| Formula | Space group | Functional | Nearest-neighbour bond length d(Pu–O) [Å] | Nearest-neighbour bond length d(Sc–O) [Å] | Nearest-neighbour bond length d(Pb–O) [Å] |
|---|---|---|---|---|---|
| PuScPbO6 | P-31c | DFT (r2SCAN) | 2.00 | 2.11 | 2.54 |